Within DFT-r2SCAN, YNiZn4 (space group No. 51) is found to have a resistivity–mean free path product along the worst axis of 29.3 ×10⁻¹⁶ Ω m². Within r2SCAN+U, Ba2TiMoO6 (space group No. 139) is found to have a highest spin moment in any atom-centred sphere of 1.05 μ_B. C16H8F4I2N2O2 (space group No. 2) was studied in r2SCAN+rVV10, where its energy above hull (E_hull) equals 438 meV atom⁻¹, its cohesive energy E_c equals 5.01 eV atom⁻¹, its theoretical density equals 2.33 g/cm³ and its DFT+SOC formation energy equals -0.191 eV atom⁻¹. Within DFT-r2SCAN, SrSbO2F (space group No. 11) is found to have a second-order elastic constant C44 of 32.5 GPa, a second-order elastic constant C55 of 8.2 GPa, a second-order elastic constant C66 of 24.7 GPa, a second-order elastic constant C15 of -0.4 GPa, a second-order elastic constant C25 of -6.9 GPa and a second-order elastic constant C35 of -15.2 GPa. Within DFT-r2SCAN, CaGa2SnO6 (space group No. 146) is found to have a bulk modulus of 165 GPa. LiLa4CoO8 (space group No. 65) was studied in r2SCAN+U shifted to the HSE06 gap, where its refractive index n (λ → ∞) equals 2.15, its ion-clamped dielectric constant equals 4.61, its index of refraction n for 589 nm light equals 2.20, its long-wavelength birefringence equals 0.025, its birefringence at 589 nm equals 0.041 and its V_d equals 27. LiFe6Ge5 (space group R-3m) was studied in DFT-r2SCAN, where its J_s equals 0.015 T and its electron spin polarisation at ε_F equals -10 %. Within r2SCAN+U, Na2Cu(SO4)2·2H2O (space group P21/c) is found to have a magnetic moment at the Cu site of 0.76 μ_B. Within G0W0@HSE06 with spin-orbit coupling, Bi2Sb2PoTe2 (space group No. 166) (start: HSE06) is found to have an energy margin of the class assignment at the G0W0 level of 0.37 eV, a signed inversion gap at the G0W0 level (negative when bands are inverted) of -0.95 eV and a persistent inversion energy in the single-shot GW approximation of -0.37 eV. TiSbCO5 (space group Cmce) was studied in r2SCAN+U+rVV10, where its magnetization M equals 0.0 Bohr magnetons per atom. YHf4Zn5 (space group No. 123) was studied in DFT-r2SCAN, where its heat of formation equals -0.2 eV atom⁻¹. Within r2SCAN + SOC, KCuO (space group I4/mmm) is found to have a r2SCAN gap with SOC of 1.60 eV. Within r2SCAN+rVV10, Ti5S8 (space group No. 8) is found to have a magnetization M of 0.0 Bohr magnetons per atom. LiCe2Br6 (space group No. 12) was studied in r2SCAN+rVV10, where its 5d-projected electron count per Ce site in the occupied bands equals 1.5, its 4f-projected electron count per Ce site in the occupied bands equals 1.4, its occupied Ce 4f band centre relative to the VBM equals -0.39 eV, its 4p-projected electron count per Br site in the occupied bands equals 5.4 and its occupied Br 4p band centre relative to the VBM equals -4.86 eV. Within r2SCAN+rVV10, Hg3Te2I2 (space group No. 15) is found to have an energy above hull (E_hull) of 0.0 meV atom⁻¹, a cohesive energy E_c of 1.74 eV atom⁻¹, a theoretical density of 7.47 g/cm³ and a DFT+SOC formation energy of -0.289 eV atom⁻¹. Experiment gives it a density of 7.508 g/cm³ (monoclinic, calculated from X-ray cell). Within DFT-HSE06, Ag2HgSnTe2Se2 (space group C2) is found to have a computed E_g^dir of 0.52 eV. Within HSE06+D3, CH2 (space group No. 11) is found to have a volume of 7 A^3/atom. Within r2SCAN shifted to the HSE06 gap, chalcopyrite CuAlSe2 is found to have a computed absorption onset relative to the band gap of 0.14 eV, an E_onset (direct absorption, α = 10/μm) of 3.60 eV, a direct absorption coefficient at 589 nm of 0.00 per μm and an ideal PCE at 0.5 μm absorber thickness (direct transitions only) of 13.6 %. Ca4PtZn (space group No. 15) was studied in DFT-r2SCAN (remark: elastically unstable), where its second-order elastic constant C46 equals 3.8 GPa. CsLi3Y2S5 (space group No. 63) was studied in r2SCAN + SOC, where its r2SCAN gap with SOC equals 2.94 eV. Within DFT-r2SCAN, SnZn4Se5 (space group No. 139) is found to have a volume of 20 A^3/atom. BaIrP (space group No. 198) was studied in DFT-r2SCAN, where its critical temperature for superconductivity with Coulomb parameter μ* = 0.10 equals 0.00 K and its critical temperature for superconductivity with Coulomb parameter μ* = 0.16 equals 0.00 K. Ni8Ir18Sn (space group No. 71) was studied in r2SCAN, harmonic, where its softest optical mode frequency at the Γ point (r2SCAN, negative for an unstable mode) equals 82 cm⁻¹, its highest optical phonon frequency at the Gamma point calculated with r2SCAN without LO/TO splitting equals 243 cm⁻¹, its DFT (r2SCAN) frequency of the lowest-lying period-doubling lattice mode (imaginary taken as negative) equals 60 cm⁻¹, its max. imag. phonon freq. (r2SCAN, listed as negative, 0 if none) equals 0 cm⁻¹, its highest frequency in the r²SCAN phonon dispersion equals 243 cm⁻¹ and its mean phonon wavenumber at the r²SCAN level equals 156 cm⁻¹. Within DFT-r2SCAN, Er4Ir7Ge6 (space group Im-3m) is found to have a phonon free energy at 50 K of 27 meV atom⁻¹, a phonon free energy at 100 K of 23 meV atom⁻¹, a phonon free energy at 200 K of 2 meV atom⁻¹, a phonon free energy at 298 K of -30 meV atom⁻¹, a phonon free energy at 600 K of -171 meV atom⁻¹ and a phonon free energy at 1000 K of -419 meV atom⁻¹.